HfPt9Al2 (P4/mmm, #123)
functional: r²SCAN
11 component of the elastic stiffness tensor in Voigt notation: 347 GPa
12 component of the elastic stiffness tensor in Voigt notation: 198 GPa
13 component of the elastic stiffness tensor in Voigt notation: 197 GPa
33 component of the elastic stiffness tensor in Voigt notation: 348 GPa
44 component of the elastic stiffness tensor in Voigt notation: 117 GPa
66 component of the elastic stiffness tensor in Voigt notation: 116 GPa

Fe4NiRh3 (I4/mmm)
functional: r²SCAN
11 component of the elastic stiffness tensor in Voigt notation: 302 GPa
12 component of the elastic stiffness tensor in Voigt notation: 127 GPa
13 component of the elastic stiffness tensor in Voigt notation: 192 GPa
33 component of the elastic stiffness tensor in Voigt notation: 224 GPa
44 component of the elastic stiffness tensor in Voigt notation: 106 GPa
66 component of the elastic stiffness tensor in Voigt notation: 83.4 GPa

Rb2ZrSeS2 (Cmcm, #63)
functional: r2SCAN+rVV10
44 component of the elastic stiffness tensor in Voigt notation: 17.1 GPa
55 component of the elastic stiffness tensor in Voigt notation: 6.9 GPa
66 component of the elastic stiffness tensor in Voigt notation: 7.1 GPa

gamma-palladium dichloride (P21/c, #14)
functional: r2SCAN+rVV10
44 component of the elastic stiffness tensor in Voigt notation: 13.8 GPa
55 component of the elastic stiffness tensor in Voigt notation: 17.8 GPa
66 component of the elastic stiffness tensor in Voigt notation: 13.2 GPa
15 component of the elastic stiffness tensor in Voigt notation: -5.4 GPa
25 component of the elastic stiffness tensor in Voigt notation: -0.5 GPa
35 component of the elastic stiffness tensor in Voigt notation: -29.7 GPa

CaZnGeO4 (Cmcm, #63)
functional: r²SCAN
11 component of the elastic stiffness tensor in Voigt notation: 199 GPa
12 component of the elastic stiffness tensor in Voigt notation: 48.1 GPa
13 component of the elastic stiffness tensor in Voigt notation: 60.7 GPa
22 component of the elastic stiffness tensor in Voigt notation: 234 GPa
23 component of the elastic stiffness tensor in Voigt notation: 92.2 GPa
33 component of the elastic stiffness tensor in Voigt notation: 265 GPa

Mg7Ag2Ga (P3m1, #156)
functional: r²SCAN
11 component of the elastic stiffness tensor in Voigt notation: 77.3 GPa
12 component of the elastic stiffness tensor in Voigt notation: 44.9 GPa
13 component of the elastic stiffness tensor in Voigt notation: 26.0 GPa
33 component of the elastic stiffness tensor in Voigt notation: 85.5 GPa
44 component of the elastic stiffness tensor in Voigt notation: 21.0 GPa
14 component of the elastic stiffness tensor in Voigt notation: -6.5 GPa

ordered Ta0.5Nb0.5Ni2Ir (Amm2, #38)
functional: r²SCAN
11 component of the elastic stiffness tensor in Voigt notation: 469 GPa
12 component of the elastic stiffness tensor in Voigt notation: 164 GPa
13 component of the elastic stiffness tensor in Voigt notation: 177 GPa
22 component of the elastic stiffness tensor in Voigt notation: 451 GPa
23 component of the elastic stiffness tensor in Voigt notation: 191 GPa
33 component of the elastic stiffness tensor in Voigt notation: 446 GPa

Sr4LaTe5 (I4/mmm, #139)
functional: r2SCAN+rVV10
11 component of the elastic stiffness tensor in Voigt notation: 72.8 GPa
12 component of the elastic stiffness tensor in Voigt notation: 41.6 GPa
13 component of the elastic stiffness tensor in Voigt notation: 10.4 GPa
33 component of the elastic stiffness tensor in Voigt notation: 98.6 GPa
44 component of the elastic stiffness tensor in Voigt notation: 16.0 GPa
66 component of the elastic stiffness tensor in Voigt notation: 46.8 GPa

Y2Ir3PdGa4 (P-4m2, #115)
functional: r²SCAN
11 component of the elastic stiffness tensor in Voigt notation: 175 GPa
12 component of the elastic stiffness tensor in Voigt notation: 122 GPa
13 component of the elastic stiffness tensor in Voigt notation: 140 GPa
33 component of the elastic stiffness tensor in Voigt notation: 194 GPa
44 component of the elastic stiffness tensor in Voigt notation: 33.4 GPa
66 component of the elastic stiffness tensor in Voigt notation: 44.3 GPa

Dy3BeCrS7 (P63, #173)
functional: r²SCAN
11 component of the elastic stiffness tensor in Voigt notation: 111 GPa
12 component of the elastic stiffness tensor in Voigt notation: 27.2 GPa
13 component of the elastic stiffness tensor in Voigt notation: 40.6 GPa
33 component of the elastic stiffness tensor in Voigt notation: 128 GPa
44 component of the elastic stiffness tensor in Voigt notation: 46.7 GPa

La2NiSn6 (Amm2, #38)
functional: r²SCAN
44 component of the elastic stiffness tensor in Voigt notation: 42.2 GPa
55 component of the elastic stiffness tensor in Voigt notation: 38.4 GPa
66 component of the elastic stiffness tensor in Voigt notation: 53.1 GPa

Y3Ni8Rh (R-3m, #166)
functional: r²SCAN
11 component of the elastic stiffness tensor in Voigt notation: 229 GPa
12 component of the elastic stiffness tensor in Voigt notation: 120 GPa
13 component of the elastic stiffness tensor in Voigt notation: 98.2 GPa
33 component of the elastic stiffness tensor in Voigt notation: 233 GPa
44 component of the elastic stiffness tensor in Voigt notation: 59.2 GPa
14 component of the elastic stiffness tensor in Voigt notation: 13.2 GPa

Sr2NiP2 (C2/m, #12)
functional: r²SCAN
46 component of the elastic stiffness tensor in Voigt notation: 0.8 GPa

AgMnV2O7 (C2, #5)
functional: r2SCAN+U
46 component of the elastic stiffness tensor in Voigt notation: 2.8 GPa

Ta3B4 (Immm, #71)
functional: r²SCAN
11 component of the elastic stiffness tensor in Voigt notation: 598 GPa
12 component of the elastic stiffness tensor in Voigt notation: 188 GPa
13 component of the elastic stiffness tensor in Voigt notation: 152 GPa
22 component of the elastic stiffness tensor in Voigt notation: 525 GPa
23 component of the elastic stiffness tensor in Voigt notation: 188 GPa
33 component of the elastic stiffness tensor in Voigt notation: 603 GPa

CuCoHfS4 (Imma, #74)
functional: r²SCAN
11 component of the elastic stiffness tensor in Voigt notation: 177 GPa
12 component of the elastic stiffness tensor in Voigt notation: 56.1 GPa
13 component of the elastic stiffness tensor in Voigt notation: 71.9 GPa
22 component of the elastic stiffness tensor in Voigt notation: 173 GPa
23 component of the elastic stiffness tensor in Voigt notation: 79.4 GPa
33 component of the elastic stiffness tensor in Voigt notation: 142 GPa

ZrAgAu (P21/m, #11)
functional: r²SCAN
11 component of the elastic stiffness tensor in Voigt notation: 235 GPa
12 component of the elastic stiffness tensor in Voigt notation: 82.7 GPa
13 component of the elastic stiffness tensor in Voigt notation: 111 GPa
22 component of the elastic stiffness tensor in Voigt notation: 220 GPa
23 component of the elastic stiffness tensor in Voigt notation: 81.9 GPa
33 component of the elastic stiffness tensor in Voigt notation: 221 GPa

Sr5(BO3)3Cl (C2221, #20)
functional: r²SCAN
44 component of the elastic stiffness tensor in Voigt notation: 28.0 GPa
55 component of the elastic stiffness tensor in Voigt notation: 18.7 GPa
66 component of the elastic stiffness tensor in Voigt notation: 31.1 GPa

ordered Sc2CTe0.5S0.5 (P-6m2, #187)
functional: r²SCAN
11 component of the elastic stiffness tensor in Voigt notation: 224 GPa
12 component of the elastic stiffness tensor in Voigt notation: 66.6 GPa
13 component of the elastic stiffness tensor in Voigt notation: 65.6 GPa
33 component of the elastic stiffness tensor in Voigt notation: 232 GPa
44 component of the elastic stiffness tensor in Voigt notation: 81.1 GPa

FeNi6Pd2 (C2/m, #12)
functional: r²SCAN
11 component of the elastic stiffness tensor in Voigt notation: 270 GPa
12 component of the elastic stiffness tensor in Voigt notation: 169 GPa
13 component of the elastic stiffness tensor in Voigt notation: 160 GPa
22 component of the elastic stiffness tensor in Voigt notation: 270 GPa
23 component of the elastic stiffness tensor in Voigt notation: 172 GPa
33 component of the elastic stiffness tensor in Voigt notation: 281 GPa

CsLu(SeO4)2 (P-3, #147)
functional: r²SCAN
15 component of the elastic stiffness tensor in Voigt notation: -1.1 GPa

C14H21NO4 (P-1, #2)
functional: r2SCAN+rVV10
24 component of the elastic stiffness tensor in Voigt notation: 4.3 GPa
25 component of the elastic stiffness tensor in Voigt notation: 0.4 GPa
26 component of the elastic stiffness tensor in Voigt notation: -0.3 GPa
34 component of the elastic stiffness tensor in Voigt notation: 0.7 GPa
35 component of the elastic stiffness tensor in Voigt notation: -1.0 GPa
36 component of the elastic stiffness tensor in Voigt notation: 1.6 GPa

YSc4Zr (Amm2)
functional: r²SCAN
11 component of the elastic stiffness tensor in Voigt notation: 110 GPa
12 component of the elastic stiffness tensor in Voigt notation: 26.7 GPa
13 component of the elastic stiffness tensor in Voigt notation: 29.4 GPa
22 component of the elastic stiffness tensor in Voigt notation: 109 GPa
23 component of the elastic stiffness tensor in Voigt notation: 40.4 GPa
33 component of the elastic stiffness tensor in Voigt notation: 104 GPa

Sc6AsSe2S3 (C2/m, #12)
functional: r²SCAN
44 component of the elastic stiffness tensor in Voigt notation: 76.1 GPa
55 component of the elastic stiffness tensor in Voigt notation: 74.4 GPa
66 component of the elastic stiffness tensor in Voigt notation: 56.7 GPa
15 component of the elastic stiffness tensor in Voigt notation: -23.4 GPa
25 component of the elastic stiffness tensor in Voigt notation: 23.7 GPa
35 component of the elastic stiffness tensor in Voigt notation: 0.1 GPa